DFT results

orthorhombic Ni3AgCu2Ge2 (space group #25) was studied in revPBE, where its unit-cell volume (8 atoms) equals 106.5 Å³ and its volume per atom equals 13.31 Å³. Within r2SCAN+rVV10, monoclinic LiTl3Pu2S6 (space group #12) is found to have a unit-cell volume of 604.3 Å³, a number of atoms in the cell of 24 and a volume per atom of 25.18 Å³. Ga4Te2SeS (space group P3m1) was studied in MACE-MPA-0+D3(BJ) (machine-learned potential), where its unit-cell volume equals 422.7 Å³ and its number of formula units Z equals 2. ε-TaN (space group #189) was studied in r2SCAN, where its unit-cell volume equals 68.16 Å³ and its number of atoms in the cell equals 6.